First-principles data

Calculations on AlY6Zn5 (space group Cmmm) with DFT (r2SCAN) yield a convex hull distance ΔE_hull of 4 meV atom⁻¹, a cohesive energy of 3.37 eV/atom, an electronic DOS g(EF) of 0.86 per eV per atom, a band-structure Sommerfeld coefficient γ_band of 24.4 mJ/(mol K²) and a crystal density of 5.38 g cm⁻³.

With PET-MAD, harmonic, at constant volume, on a structure that the potential relaxed and DFT didn't, we obtain for O2Zr3 (space group Cmc2_1) a MLIP harmonic CV(298 K) of 106.5 J/(mol K).